Computed values

La3CrTiN6 [Cm] | r2SCAN | volume per atom 14.2 Å³ per atom
Ru5Cr [Cm, No. 8] | r2SCAN | volume per atom 13.4 Å³ per atom
BaTeI [Immm] | HSE06 | volume per atom 44.8 Å³ per atom
NaClF [I4/mmm, No. 139], -0.8% equibiaxial strain in (110) | PBEsol | volume per atom 16.8 Å³ per atom
Al4Au3PdBa2 [P-4m2, No. 115] | r2SCAN | volume per atom 22.4 Å³ per atom
Al2ZnLaSi [Fmm2, No. 42] | vdW-DF2 | volume per atom 21.0 Å³ per atom
Pd8Pt2In [C2/m] | r2SCAN | volume per atom 15.3 Å³ per atom
AlTi2C [R-3m, No. 166] | SOGGA11 | volume per atom 14.6 Å³ per atom
In6Au3Ba3Si2Ge [Fmm2, No. 42] | r2SCAN | volume per atom 25.5 Å³ per atom
AuAlSe2 [R3m] | SevenNet-0 (machine-learned potential) | volume per atom 26.7 Å³ per atom
SnIn6Ag [P4/mmm, No. 123] | PBEsol | volume per atom 24.2 Å³ per atom
CaY2Ag3In3 [Amm2] | r2SCAN | volume per atom 23.4 Å³ per atom
ordered Ga0.25Al0.75P0.25Sb0.75 [Pm, No. 6] | LDA | volume per atom 25.9 Å³ per atom
NbBiNa2O6 [R3, No. 146] | SCAN | volume per atom 13.4 Å³ per atom
α-N [Pa-3], at 4.5 GPa | r²SCAN+D3(BJ) | volume per atom 14.4 Å³ per atom
RhMnZr2 [P4/mmm, No. 123] | AM05 | volume per atom 16.3 Å³ per atom